Calculations on Mo3Re3Si2 (space group #155) with DFT (r2SCAN) yield a unit cell volume (hexagonal axes) of 343.9 Å³, a number of formula units Z of 3 and a volume per atom of 14.33 Å³. Calculations on PtRhIn2 (space group #123) with DFT (r2SCAN) yield a unit cell volume (4 atoms) of 68.14 Å³ and a volume per atom of 17.03 Å³. With MACE-MPA-0 (machine-learned potential), we obtain for rhombohedral BFO a unit cell volume (hexagonal axes, Z = 6) of 394.0 Å³. With DFT (r2SCAN), we obtain for Sr4Br7Cl (space group #215) a unit cell volume of 398.5 Å³ and a number of formula units Z of 1. Calculations on LuSF (space group #166) with hybrid DFT (HSE06) yield a unit cell volume (hexagonal axes) of 334.6 Å³ and a number of atoms in the cell of 18. With DFT (LDA), we obtain for Li2AlRhO4 (space group #10) a unit cell volume (8 atoms) of 67.61 Å³. Calculations on RbLi3S2 (space group #12) with DFT (r2SCAN) yield a unit cell volume of 494.4 Å³ and a number of formula units Z of 4. With PET-OMAD-S+D3(BJ) (machine-learned potential), we obtain for AgInCl4 (space group #12) a unit cell volume of 279.9 Å³, a number of atoms in the cell of 12 and a volume per atom of 23.33 Å³. With rVV10, we obtain for LiRhF4 (space group #65) a unit cell volume of 137.0 Å³, a number of atoms in the cell of 12 and a volume per atom of 11.42 Å³. Calculations on CaGa2Se2Te2 (space group #5) with PET-OMAD-S (machine-learned potential) yield a unit cell volume of 401.6 Å³ and a number of formula units Z of 2. Calculations on ordered Cs0.5Rb0.5HI2 (space group #97) with DFT (PBEsol) yield a unit cell volume (16 atoms) of 620.3 Å³. With hybrid DFT (HSE06), we obtain for ordered Cd0.4Hg0.4Zn0.2Se0.4S0.6 (space group #8) a unit cell volume (20 atoms) of 516.2 Å³. Calculations on ordered Ge0.5Sn0.5C (space group #187) with rVV10 yield a unit cell volume (4 atoms) of 73.03 Å³. Calculations on La2ZrO5 (space group #62) with hybrid DFT (HSE06) yield a unit cell volume (32 atoms) of 524.5 Å³. With HSEsol, we obtain for Zn16Ge15BiSb31Se (space group #1) a unit cell volume of 1783 Å³ and a number of atoms in the cell of 64. With rSCAN, we obtain for MgAgCu2 (space group #119) a unit cell volume of 115.6 Å³ and a number of formula units Z of 2.